PtPd3Si4 in Cmc21 by DFT-r2SCAN -> unit cell volume 475.5 Å³, number of formula units Z 4, volume per atom 14.86 Å³
Hf3Pd2In3 in P-62m by DFT-r2SCAN -> cell volume (Z = 1) 160.1 Å³
TaCu in P-6m2 by TM -> unit cell volume 30.13 Å³, number of atoms in the cell 2
CaCu3AuAl8 in C2/m by DFT-PBEsol -> conventional cell volume 406.2 Å³, number of atoms in the cell 26, volume per atom 15.62 Å³